Simulation summary

According to a learned potential, quasi-harmonic to first order, at constant pressure, without any electrons' part, on a structure that the potential relaxed and DFT didn't, PbO2 (P2/m) has a constant-pressure heat capacity at room temperature from a machine-learning potential of 60.0 J/(mol K). In the lab, PbO2 (β, tetragonal, P42/mnm) shows a heat capacity of 64.6 J/(mol K) (298 K).

At the a learned potential, quasi-harmonic to first order, at constant pressure, without any electrons' part, on a structure that the potential relaxed and DFT didn't level, HfZr2N4 (Fd-3m) shows a constant-pressure heat capacity at room temperature from a machine-learning potential of 133.0 J/(mol K).

At the a learned potential, quasi-harmonic to first order, at constant pressure, on a structure that the potential relaxed and DFT didn't level, MgMnNi4Ge2 (Fd-3m) shows a constant-pressure heat capacity at room temperature from a machine-learning potential of 193.6 J/(mol K).

At the a learned potential, quasi-harmonic to first order, at constant pressure, without any electrons' part, on a structure that the potential relaxed and DFT didn't level, MgIr2Zn5 (P4/mmm) shows a constant-pressure heat capacity at room temperature from a machine-learning potential of 192.8 J/(mol K).

At the a learned potential, quasi-harmonic to first order, at constant pressure, without any electrons' part, on a structure that the potential relaxed and DFT didn't level, Hf4BN3 (Pm-3m) shows a constant-pressure heat capacity at room temperature from a machine-learning potential of 156.8 J/(mol K).

According to a learned potential, quasi-harmonic to first order, at constant pressure, without any electrons' part, on a structure that the potential relaxed and DFT didn't, cubic Re6Ba4O19 (I23, no. 197) has a constant-pressure heat capacity at room temperature from a machine-learning potential of 560 J/(mol K).

At the a learned potential, quasi-harmonic to first order, at constant pressure, without any electrons' part, on a structure that the potential relaxed and DFT didn't level, YCo2Si2 (I4/mmm) shows a constant-pressure heat capacity at room temperature from a machine-learning potential of 109.5 J/(mol K).

At the a learned potential, quasi-harmonic to first order, at constant pressure, without any electrons' part, on a structure that the potential relaxed and DFT didn't level, rhombohedral ZnHg2Cu4 (R-3, no. 148) shows a constant-pressure heat capacity at room temperature from a machine-learning potential of 177.8 J/(mol K).

According to a learned potential, quasi-harmonic to first order, at constant pressure, without any electrons' part, on a structure that the potential relaxed and DFT didn't, monoclinic AlScMgO4 (P2/m, no. 10) has a constant-pressure heat capacity at room temperature from a machine-learning potential of 122.5 J/(mol K).

At the a learned potential, quasi-harmonic to first order, at constant pressure, without any electrons' part, on a structure that the potential relaxed and DFT didn't level, SrZr4N5 (C2/m) shows a constant-pressure heat capacity at room temperature from a machine-learning potential of 202 J/(mol K).

At the a learned potential, quasi-harmonic to first order, at constant pressure, without any electrons' part, on a structure that the potential relaxed and DFT didn't level, Li13Cr3Mn2Si10HF10 (P4mm) shows a constant-pressure heat capacity at room temperature from a machine-learning potential of 819 J/(mol K).

At the a learned potential, quasi-harmonic to first order, at constant pressure, without any electrons' part, on a structure that the potential relaxed and DFT didn't level, hexagonal Sn3Cu10 (P63/m, no. 176) shows a constant-pressure heat capacity at room temperature from a machine-learning potential of 324 J/(mol K).

At the a learned potential, quasi-harmonic to first order, at constant pressure, without any electrons' part, on a structure that the potential relaxed and DFT didn't level, monoclinic La2LiSbO6 (P21/c, no. 14) shows a constant-pressure heat capacity at room temperature from a machine-learning potential of 199 J/(mol K).

At the a learned potential, quasi-harmonic to first order, at constant pressure, without any electrons' part, on a structure that the potential relaxed and DFT didn't level, Pt4Cu3Sn (R-3m) shows a constant-pressure heat capacity at room temperature from a machine-learning potential of 196.8 J/(mol K).

According to a learned potential, quasi-harmonic to first order, at constant pressure, without any electrons' part, on a structure that the potential relaxed and DFT didn't, orthorhombic Zn4NiY (Cccm, no. 66) has a constant-pressure heat capacity at room temperature from a machine-learning potential of 147.0 J/(mol K).

At the a learned potential, quasi-harmonic to first order, at constant pressure, without any electrons' part, on a structure that the potential relaxed and DFT didn't level, ScMg3B8 (P6/mmm) shows a constant-pressure heat capacity at room temperature from a machine-learning potential of 193 J/(mol K).

At the a learned potential, quasi-harmonic to first order, at constant pressure, without any electrons' part, on a structure that the potential relaxed and DFT didn't level, trigonal SnYSbO6 (P312, no. 149) shows a constant-pressure heat capacity at room temperature from a machine-learning potential of 166.5 J/(mol K).